DFT results

When SrHfIrAl in F-43m is calculated with r²SCAN, the conventional cell volume is 306.2 Å³ and the number of atoms in the cell is 16.
When PbGe9 in R3m is calculated with GGA-PBEsol, the unit cell volume (hexagonal axes) is 736.1 Å³, the number of atoms in the cell is 30 and the volume per atom is 24.54 Å³.
When BeMgSn2As4 in I-42m is calculated with rVV10, the unit cell volume (Z = 2) is 412.2 Å³ and the volume per atom is 25.76 Å³.
We ran LDA on PbSn3O4 in Pmm2 and found that its unit-cell volume is 137.8 Å³, its number of atoms in the cell is 8 and its volume per atom is 17.22 Å³.
When PuHCl4 in P-1 is calculated with r2SCAN+rVV10, the unit-cell volume is 286.4 Å³ and the number of atoms in the cell is 12.
We ran GGA-PBEsol on Lu3Sb2Te in P6_3/mmc and found that its unit cell volume (12 atoms) is 324.5 Å³.
We ran PET-MAD-S 1.6+D3(BJ) (machine-learned potential) on HgCd5S4Te2 in R3 and found that its unit-cell volume (hexagonal axes) is 1008 Å³, its number of atoms in the cell is 36 and its volume per atom is 28.01 Å³.
We ran MACE-MPA-0 (machine-learned potential) on DyNbO4 in P2/c and found that its unit cell volume (Z = 2) is 151.6 Å³ and its volume per atom is 12.63 Å³.
When ordered Ru2Si0.5Ge0.5 in Pmn2_1 is calculated with SevenNet-0 (machine-learned potential), the unit cell volume (12 atoms) is 165.1 Å³ and the volume per atom is 13.76 Å³.
We ran r²SCAN on ScAl3O6 in R-3 and found that its unit cell volume (hexagonal axes) is 293.8 Å³, its number of atoms in the cell is 30 and its volume per atom is 9.792 Å³.
We ran r²SCAN on Rb3BAs2 in C2/c and found that its cell volume is 836.9 Å³, its number of atoms in the cell is 24 and its volume per atom is 34.87 Å³.
We ran PET-MAD-S 1.6 (machine-learned potential) on HfZrGeSiO8 in P-1 and found that its volume of the unit cell is 127.0 Å³ and its number of formula units Z is 1.
When SnBiSbTe4 in R3m is calculated with LDA, the unit-cell volume (hexagonal axes) is 667.3 Å³ and the number of formula units Z is 3.
We ran r²SCAN on BaRu2O6 in P-31m and found that its volume of the conventional unit cell is 134.4 Å³ and its number of atoms in the cell is 9.
We ran PET-OMat-S (machine-learned potential) on YRuIrGa2 in I-4m2 and found that its volume of the unit cell (10 atoms) is 182.2 Å³.
We ran r²SCAN on K2NaInBr4 in P4/mmm and found that its unit-cell volume (Z = 1) is 273.7 Å³.